Computed values

According to PET-OMat-S (machine-learned potential), Bi1 Ge2 In1 Te5 (space group Cm) has a unit-cell volume of 604.0 Å³ and a number of atoms in the cell of 18.

According to PET-OMat-S (machine-learned potential), Al2 Ga1 P2 Sb1 (space group P3m1) has a volume of the conventional unit cell (6 atoms) of 142.5 Å³.

According to PBEsol, C14 Be2Fe (space group P63/mmc) has a cell volume V of 99.53 Å³ and a number of atoms in the cell of 12.

According to r2SCAN+rVV10, RuICl7 (space group C2) has a volume of the unit cell (Z = 4) of 983.5 Å³.

At the r2SCAN+D3(BJ)-ATM level, C6F4I2 (space group P21/c) shows a cell volume of 426.0 Å³ and a number of formula units Z of 2.

According to PBEsol, zinc-blende GaSb (space group F-43m) has a volume of the unit cell (8 atoms) of 228.3 Å³.

At the r2SCAN level, ordered Mg₀.₇₅Cd₀.₂₅Te (space group P4̄3m) shows a volume of the conventional unit cell (8 atoms) of 273.1 Å³.

At the r2SCAN level, VAu (space group P4/mmm) shows a cell volume V (Z = 1) of 30.34 Å³.